First-principles data

compound, symmetry, case, theory, remark, result
SrCrRhO4, Pnma, -, HSE06, -, calculated min. direct gap 3.21 eV
Mg2Cd3S4Te, R3m, "neutral missing Mg atom (next to 1 S and 3 Te), 40 atoms per supercell", r2SCAN, doubtful, calculated widest DOS gap near the Fermi level E_F 0.979 eV
Y2ScAs2, P4/mbm, -, r2SCAN, -, average Y Bader charge 1.56 e; average Sc Bader charge 0.82 e; average As Bader charge -1.97 e
LiAgInF6, P42nm, -, r2SCAN, -, magnetic moment per atom 0.00 μB/atom
KCr4O8, I4/m, "(0 0 1) surface, outermost layer KCr4O8, subsurface KCr4O8", r2SCAN, -, out-of-plane displacement of outer potassium atoms (positive away from the slab centre) 0.42 Å; out-of-plane displacement of outer chromium atoms (positive away from the slab centre) -0.15 Å
AgCuGa2Se4, I-4, "Cu-on-Ag antisite, in the growth environment that most promotes this defect", r2SCAN with HSE06 band edges, -, defect formation energy at mid-gap -0.03 eV
CoGa4Al, I4/mcm, -, r2SCAN, -, "lightness (L*) 83; CIELAB a* (+ red, − green) -1; yellowness (b*) 1; CIELAB chroma 1"
SrBiSe3, C2/m, -, r2SCAN+rVV10, -, Se–Se nearest-neighbor distance 2.44 Å; minimum bismuth–selenium bond distance d_min 2.67 Å; minimum strontium–selenium bond distance d_min 3.08 Å
CdNiC2O6, R-3, "neutral missing Cd atom, 40 atoms per supercell", HSE06, -, calculated widest DOS gap near the Fermi level E_F 3.595 eV; calculated HOMO-LUMO energy gap ΔE_HL 0.028 eV; net spin magnetic moment per cell 6 μB; max. atomic spin moment m_s 1.759 μB
Sr12HgCo5Si12O42, P1, -, r2SCANh, the magnetic order is undecided, magnetic moment per atom 0.04 μB/atom
HfGeO4(001) (scheelite type) covered by Bi(0001), -, -, r2SCAN+rVV10 with HSE06 band edges, -, electron barrier height 1.97 eV
C9H9NO2, P-1, -, r2SCAN+rVV10, -, V_zz(N) -7.28 ×10²¹ V/m²; asymmetry parameter of the electric field gradient at N 0.38; N NQCC (absolute value) 3.60 MHz; highest N NQR frequency 3.04 MHz
Ca5In4Al, P4/mmm, -, r2SCAN+SOC, -, N(E) within ~0.2 eV of E_F 0.419 states/eV per atom
CuY2PSe2, I-4m2, -, r2SCAN, -, formation enthalpy -1.25 eV atom⁻¹
Y3Mn2Sb3O14, R-3m, -, r2SCAN+U, -, electron density-of-states effective mass 0.26 mₑ; effective density of states in the conduction band at 300 K 3.4e+18 per cm³; energy separation to the next conduction band of the same spin 2.02 eV; opposite-spin CB edge relative to the overall CB minimum 0.11 eV; effective mass of holes 11 mₑ; effective hole mass for density of states calculations 13 mₑ
C4H6Mn2O6, P21/c, -, r2SCAN+U+rVV10, -, Pugh ratio (K/G) 2.21; longitudinal sound velocity 5.12 km s⁻¹; transverse sound velocity 2.72 km s⁻¹; Debye velocity 3.04 km s⁻¹; Debye temperature (Θ_D) 428 K; minimum lattice thermal conductivity κ_min 1.3 W/(m·K)
K4LaAc3Te8, R-3m, -, r2SCAN+rVV10, -, E_hull 2 meV per atom; cohesive energy E_c 4.22 eV atom⁻¹; density 5.16 g/cm³; ΔH_f (incl. SOC) -1.748 eV atom⁻¹
Sc5ZrIn6, Immm, "(1 2 3) surface, outermost layer Sc5ZrIn6, subsurface Sc5ZrIn6", r2SCAN, -, out-of-plane displacement of outer scandium atoms (positive away from the slab centre) -0.02 Å; out-of-plane displacement of outer indium atoms (positive away from the slab centre) 0.09 Å; out-of-plane displacement of outer zirconium atoms (positive away from the slab centre) -0.16 Å
Pr3IrO7, Cmcm, -, r2SCAN shifted to the HSE06 gap, -, refractive index n along [100] at λ = 589 nm 2.46; refractive index along the b axis at 589 nm 2.47; refractive index along the c axis at 589 nm 2.80
Ag2InAlSe4, I-4, -, r2SCAN with spin–orbit coupling, "The undoped crystal's own electrons and holes change the coefficient by 10 μV/K or more up to 10¹⁸ per cm³ at 900 K, and the second set's often at heavier doping and lower temperature too. Those values hang on the gap, and on giving electrons and holes the same relaxation time. r2SCAN usually makes a gap too narrow. HSE06 gives these bands a gap of 1.57 eV", thermoelectric power of the undoped crystal parallel to the a axis at 600 K -683 uV/K; thermoelectric power of the undoped crystal parallel to the a axis at 900 K -461 uV/K; intrinsic c-axis thermopower at 600 K -670 uV/K; intrinsic c-axis thermopower at 900 K -464 uV/K
MgMnF4, C2/c, -, PBEsol, -, max. atomic spin moment m_s 4.358 μB
Hg2P3Cl, C2/c, -, r2SCAN with spin–orbit coupling, -, "σ/τ (undoped, 900 K) 0.0015 ×10¹⁸ per Ω m s"
Hf3ZrN3, R3m, -, r2SCAN, -, min. optical phonon freq. at Γ (imag. as negative) 55.53 cm-1
rhombohedral perovskite mercury titanate, R3c, -, r2SCAN, -, formation enthalpy -2.10 eV atom⁻¹